* Sc5Ag (space group P4/mmm): r²SCAN magnetization 0.096 T, spin polarisation at the Fermi level -8 %
* WFePd14 (space group P4/mmm): r²SCAN magnetization 0.22 T, spin polarisation at the Fermi level -17 %
* LiInWF6 (space group C2/c): r²SCAN+U magnetization 0.16 T
* La2RhPt3Si4 (space group P-4m2): r²SCAN magnetization 0.023 T, spin polarisation at the Fermi level 7 %
* TiCrMn2 (space group Fm-3m): r²SCAN magnetization 0.20 T, spin polarisation at the Fermi level -29 %
* VSe2 (space group C2/m): r²SCAN+rVV10 magnetization 0.21 T, spin polarisation at the Fermi level 79 %
* TlHgV2Br8 (space group P1): r²SCAN+U+rVV10 magnetization 0.089 T
* HfNi5 (space group F-43m): r²SCAN magnetization 0.24 T, spin polarisation at the Fermi level -59 %